crystal & symmetry & functional & result \\
\hline
monoclinic C$_{22}$H$_{10}$F$_8$ & P2$_1$/c, No. 14 & r2SCAN+rVV10 & nearest neighbours (C–H) 1.08 Å; nearest neighbours (C–F) 1.33 Å; nearest neighbours (C–C) 1.37 Å \\
orthorhombic La$_2$Rh & Cmcm, No. 63 & DFT (r2SCAN) & nearest neighbours (La–Rh) 2.76 Å \\